Calculated properties

orthorhombic Br₄CaNaTl (Imma) by r2SCAN + spin-orbit coupling => valence-band spin splitting Δ_v 0.00 meV, α (VB spin splitting) 0.00 eV Å, SOC-induced conduction-band spin splitting 0.00 meV, conduction-band spin-splitting constant α 0.00 eV Å
Ga2HfO3 (P21/c) by r2SCAN meta-GGA => heat of formation -2.43 eV atom⁻¹